Computed values

Calculations on K2Sn2O3 [P42/nnm] with r²SCAN yield a total spin moment of 0.00 μB per formula unit.
With r²SCAN, we obtain for NiRuSe4 [P21/c] a net moment of 0.00 μB/formula unit.